First-principles data

InSb2S4F [C2/m]
functional: HSE06 + spin-orbit coupling
Seebeck coefficient S of the undoped material at 900 K: -619 uV/K

Pd8P2Te [C2/m]
functional: r²SCAN
hyperbolic bandwidth: 0.00 eV
mean imaginary dielectric constant ε₂ due to interband transitions at wavelengths of 800 to 2500 nm: 43

La3IrBiO [P2_1/m]
functional: r²SCAN+rVV10
mean imaginary dielectric constant ε₂ due to interband transitions at wavelengths of 800 to 2500 nm: 11

double perovskite LiPr2OsO6, at a temperature of 300 K
functional: r²SCAN
size of cubic forces relative to harmonic forces in per cent for classical thermal motion: 16
Γ_4ph as a percentage of Γ_total for heat-carrying phonons: 7
wave-like tunneling share of κ_L in percent: 9

InP (indium phosphide) [F-43m]
functional: dielectric-dependent hybrid r²SCAN
calculated band gap E_g with spin–orbit coupling (SOC): 1.56 eV
lab value: band gap = 1.34 eV (zincblende, 300 K, direct)

P4/mbm Ta3B2 (100) grown on Fm-3m Rb2Te (110)
functional: r²SCAN+rVV10
remark: this method failed a lab check: work of separation
work of separation: 1.20 J/m²

SrMg30NiO32 [P4/mmm]
functional: r²SCAN+U
calculated band gap E_g: 4.3 eV

RbK2TaTe4 [I-42m]
functional: HSE06
calculated band gap E_g: 1.9 eV

Zn2Ga8Al3 [Cmmm]
functional: r²SCAN
CIE L*: 94
CIE 1976 a* coordinate: 0.00
yellowness (b*): 1
chroma (C*_ab): 1

MgPt6In [P4/mmm]
functional: r²SCAN
elastic constant C11: 287 GPa
elastic constant C12: 178 GPa
elastic constant C13: 177 GPa
elastic constant C33: 283 GPa
elastic constant C44: 96.6 GPa
elastic constant C66: 103 GPa

(110) Ag4P2S7 surface [C2/c], terminated by S over Ag and 2 S, from the bulk band edges
functional: HSE06
VBM depth below vacuum: 6.5 eV

Sc5MoN6 [C2/m]
functional: r²SCAN
N_3d(E_F) of Sc in states/(eV·Sc atom): 0.045
N_4d(E_F) of Mo in states/(eV·Mo atom): 0.73
N_2p(E_F) of N in states/(eV·N atom): 0.080